Calculated properties

crystal & space group & method & remark & result \\
\hline
tetragonal Y3Zn2 & P4/mmm & r2SCAN & - & unit cell volume (10 atoms) 249.1 Å³; volume per atom 24.91 Å³ \\
monoclinic Mg3Ge2ZnO6 & Pm & rVV10 & - & cell volume V 149.8 Å³; number of atoms in the cell 12; volume per atom 12.48 Å³ \\
tetragonal Li3MgCr2Pd18 & I4mm & SevenNet-0 (machine-learned potential) & not the ground state & cell volume V 716.6 Å³; number of formula units Z 2; volume per atom 14.93 Å³ \\
trigonal PdNi3Au3In3 & P3m1 & PET-OMat-S (machine-learned potential) & - & unit cell volume (10 atoms) 178.0 Å³ \\
rhombohedral InGa3Sb3As7 & R3m & r2SCAN & doubtful: it relaxed to a cell whose proportions differ from the given one's by over 8% & volume of the conventional unit cell (hexagonal axes) 1231 Å³; number of formula units Z 3; volume per atom 29.31 Å³ \\
orthorhombic Ag5PS4Cl2 & Amm2 & PET-OMat-S (machine-learned potential) & - & unit cell volume 530.9 Å³; number of atoms in the cell 24 \\
Cd4PbS4Se & R3m & WC & - & volume of the unit cell (hexagonal axes) 809.0 Å³; number of formula units Z 3 \\
TlGeSbBr6 & P312 & r2SCAN & - & unit-cell volume (9 atoms) 327.3 Å³ \\